DFT results

PBEsol+DMFT run on NbW₃ in Immm, at 8 GPa finished: electronic specific-heat coefficient γ = 3.428 mJ/(mol K²)
PBEsol+DMFT run on WCo4 in I4/m finished: electronic specific-heat coefficient γ = 43.080 mJ/(mol K²)
PBEsol+DMFT run on TbRu₂B₂ in I4/mmm finished: electronic specific-heat coefficient γ = 8.330 mJ/(mol K²)
PBEsol+DMFT run on HfZr2Sc3CoBi2 in Amm2 finished: electronic specific-heat coefficient γ = 17.820 mJ/(mol K²)
PBEsol+DMFT run on Ti4C3O in Cmmm finished: electronic specific-heat coefficient γ = 5.936 mJ/(mol K²)
PBEsol+DMFT run on Hf₂CoNi₆, (001) thin film, film thickness ~12 Å, plane indexed on the ordered lattice, Pd replacing the outermost Ni atoms finished: electronic specific-heat coefficient γ = 28.998 mJ/(mol K²)
PBEsol+DMFT run on Mg₂RuGa₃ in R3̄m finished: electronic specific-heat coefficient γ = 5.262 mJ/(mol K²)
PBEsol+DMFT run on NiCo2Ge2 in P-6m2, (11-20) surface, 3.9 Å film (remark: not the ground state) finished: electronic specific-heat coefficient γ = 50.20 mJ/(mol K²)
PBEsol+DMFT run on ScPdNS in P4/mmm finished: electronic specific-heat coefficient γ = 2.684 mJ/(mol K²)
PBEsol+DMFT run on Pt₅NiCu₄ in P4/mmm finished: electronic specific-heat coefficient γ = 41.88 mJ/(mol K²)
PBEsol+DMFT run on CoAl₅ in P3̄m1, lattice parameters set to PtAl₅ values finished: electronic specific-heat coefficient γ = 15.252 mJ/(mol K²)
PBEsol+DMFT run on B2 TiCo, under +2.25% shear between [001] and [110] finished: electronic specific-heat coefficient γ = 10.806 mJ/(mol K²)
PBEsol+DMFT run on 1T-vanadium disulfide (VS2) in P3̄m1, -1% biaxial strain parallel to (101̄0) finished: electronic specific-heat coefficient γ = 7.227 mJ/(mol K²)
PBEsol+DMFT run on NbW₄(100) surface in C2/m, film thickness 6.5 Å finished: electronic specific-heat coefficient γ = 13.655 mJ/(mol K²)
PBEsol+DMFT run on VNbAs₂P₂ in Cm finished: electronic specific-heat coefficient γ = 1.368 mJ/(mol K²)
PBEsol+DMFT run on Ru3PtAl4 in R-3m, (11-20) surface, 4.2 Å film finished: electronic specific-heat coefficient γ = 31.488 mJ/(mol K²)
PBEsol+DMFT run on tetragonal chromium monoboride (CrB) finished: electronic specific-heat coefficient γ = 2.922 mJ/(mol K²)
PBEsol+DMFT run on ζ-Ti₄N₃ finished: electronic specific-heat coefficient γ = 12.705 mJ/(mol K²)
PBEsol+DMFT run on TiMoSe₂Te₂ in P3m1 finished: electronic specific-heat coefficient γ = 4.464 mJ/(mol K²)
PBEsol+DMFT run on TiTa₄Fe₅ in P4/mmm, -2.4% biaxial strain parallel to (001) finished: electronic specific-heat coefficient γ = 61.65 mJ/(mol K²)
PBEsol+DMFT run on Nb3Se2 in I4/mmm, +1% biaxial strain in the (001) plane finished: electronic specific-heat coefficient γ = 5.015 mJ/(mol K²)
PBEsol+DMFT run on TiCu₄Al in Cmmm finished: electronic specific-heat coefficient γ = 5.298 mJ/(mol K²)
PBEsol+DMFT run on NbTe2 in P-6m2, sheet, 1 layer finished: electronic specific-heat coefficient γ = 10.092 mJ/(mol K²)
PBEsol+DMFT run on LaYCo₂(010) surface in Amm2, film thickness 10.0 Å finished: electronic specific-heat coefficient γ = 11.984 mJ/(mol K²)
PBEsol+DMFT run on 3R-niobium diselenide (NbSe2), -1% biaxial strain parallel to (0001) finished: electronic specific-heat coefficient γ = 7.683 mJ/(mol K²); vs experiment: unstrained NbSe2 (P63/mmc): Sommerfeld coefficient 20.49 mJ/(mol K²)
PBEsol+DMFT run on W₂V₂STe₇ in P3m1, +2% (0001) biaxial strain, out-of-plane dimension fixed finished: electronic specific-heat coefficient γ = 39.95 mJ/(mol K²)
PBEsol+DMFT run on NbNi₂Al(101̄0) surface in P6₃/mmc, film thickness 10.4 Å finished: electronic specific-heat coefficient γ = 12.324 mJ/(mol K²)
PBEsol+DMFT run on CaNiGa₆ in P4/mmm finished: electronic specific-heat coefficient γ = 5.040 mJ/(mol K²)
PBEsol+DMFT run on Ca₂Ni₄AgAs₃ in P4̄m2 finished: electronic specific-heat coefficient γ = 19.24 mJ/(mol K²)
PBEsol+DMFT run on YNi₄Sb₂ in P4₂/mnm finished: electronic specific-heat coefficient γ = 17.017 mJ/(mol K²)
PBEsol+DMFT run on PdNiAu₆ in I4/mmm finished: electronic specific-heat coefficient γ = 13.136 mJ/(mol K²)
PBEsol+DMFT run on V2Fe3Al in P4/mmm finished: electronic specific-heat coefficient γ = 28.848 mJ/(mol K²)